Computed values

Formula	Space group	Theory	Result
Ta4InSnC2	P-6m2	r²SCAN	volume of the conventional unit cell (Z = 1) 124.7 Å³
RbUI6	C2/m	r2SCAN+rVV10	volume of the conventional unit cell (Z = 2) 738.6 Å³
Sn4S7Te	R3m	GGA-PBEsol	volume of the conventional unit cell (hexagonal axes, 36 atoms) 872.2 Å³; volume per atom 24.23 Å³
high-temperature clinoenstatite (MgSiO3)	C2/c	PET-OMat-S (machine-learned potential)	volume of the conventional unit cell 447.0 Å³; number of atoms in the cell 40
Sr4AuCu3	Pmm2	r²SCAN	volume of the conventional unit cell 228.8 Å³; number of atoms in the cell 8
SiS2-type beryllium chloride	-	GGA-PBE	volume of the conventional unit cell 357.7 Å³; number of formula units Z 4; volume per atom 29.81 Å³
AcSCl	R-3m	r2SCAN+rVV10	volume of the conventional unit cell (hexagonal axes, 18 atoms) 525.6 Å³
fcc rhenium	-	PET-OMAD-S (machine-learned potential)	volume of the conventional unit cell 58.42 Å³; number of atoms in the cell 4; volume per atom 14.61 Å³
GaIrO4	Cmmm	r²SCAN	volume of the conventional unit cell (12 atoms) 124.6 Å³; volume per atom 10.38 Å³
Zr3SeS5	R3	PET-OMAD-S+D3(BJ) (machine-learned potential)	volume of the conventional unit cell (hexagonal axes) 562.7 Å³; number of formula units Z 3; volume per atom 20.84 Å³
BiHgO3	R-3c	r²SCAN	volume of the conventional unit cell (hexagonal axes) 444.9 Å³; number of formula units Z 6
HfTi2	P6/mmm	r2SCAN+SOC	volume of the conventional unit cell 56.53 Å³; number of formula units Z 1; volume per atom 18.84 Å³
Ti2VC2	Fddd	r²SCAN	volume of the conventional unit cell (Z = 16) 913.6 Å³
TaNbAsP	Pc	r2SCAN+SOC	volume of the conventional unit cell (8 atoms) 133.2 Å³
Y3GaO	Pm-3m	BEEF-vdW	volume of the conventional unit cell (5 atoms) 104.9 Å³
CuTiSn	P63mc	GGA-PBE	volume of the conventional unit cell 102.4 Å³; number of formula units Z 2
ScPtGe	Pnma	GGA-PBEsol	volume of the conventional unit cell (Z = 4) 204.3 Å³
Pb2CdTeO6	C2/c	r²SCAN	volume of the conventional unit cell 564.8 Å³; number of atoms in the cell 40
K2PbSnSb2	P3m1	LAK	volume of the conventional unit cell 237.0 Å³; number of atoms in the cell 6
La4SnPbO10	P2/m	HISS	volume of the conventional unit cell 218.0 Å³; number of formula units Z 1
wurtzite indium arsenide	P63mc	GGA-PBEsol	volume of the conventional unit cell (4 atoms) 113.1 Å³; volume per atom 28.26 Å³
MoSiC2	R3m	PW91	volume of the conventional unit cell (hexagonal axes) 140.6 Å³; number of formula units Z 3
CsIn4I5	I4/m	GGA-PBEsol	volume of the conventional unit cell (20 atoms) 852.5 Å³; volume per atom 42.63 Å³
Bi3SbTe6	C2/m	PET-OMat-S+D3(BJ) (machine-learned potential)	volume of the conventional unit cell (Z = 4) 1335 Å³
Zr2Se2S	P21/m	r2SCAN+D4	volume of the conventional unit cell 229.5 Å³; number of formula units Z 2
Li2Pd5Pb	P4/mmm	r²SCAN	volume of the conventional unit cell (8 atoms) 119.4 Å³
platinum digermanide (PtGe2)	Pnnm	TPSS	volume of the conventional unit cell 107.1 Å³; number of formula units Z 2
SrLa	Cmmm	GGA-PBEsol	volume of the conventional unit cell 165.9 Å³; number of atoms in the cell 4
TaV2NbSi4	Pmmm	PET-MAD-S 1.6 (machine-learned potential)	volume of the conventional unit cell 114.5 Å³; number of atoms in the cell 8
KTlPbO2	C2/m	r2SCAN+rVV10	volume of the conventional unit cell 458.4 Å³; number of formula units Z 4
SrSc2S4	Cmcm	r²SCAN	volume of the conventional unit cell (28 atoms) 608.7 Å³
Bi2In2Te5S	Pm	HSE06+D3(BJ)	volume of the conventional unit cell 293.6 Å³; number of atoms in the cell 10